Computed values

| compound | symmetry | system | functional | remark | b-axis κ<sub>L</sub> at 300 K (r2SCAN+U, phonon BTE, one element's mass altered) [W m⁻¹ K⁻¹] | c-axis lattice thermal conductivity at 300 K from the Boltzmann transport equation in r2SCAN+U with the atomic mass of one element modified [W m⁻¹ K⁻¹] | directionally averaged κ<sub>L</sub> (300 K, 20 nm grains, r²SCAN+U phonon BTE, one element's mass modified) [W m⁻¹ K⁻¹] |
|---|---|---|---|---|---|---|---|
| LaMoO3 | Pnma | temperature: 300, grain: 20, mass of: La, mass: 88.9 | Boltzmann equation in r²SCAN+U+rVV10, with La's mass set to 88.9 | without scattering by spins | 5.51 | 5.96 | 2.81 |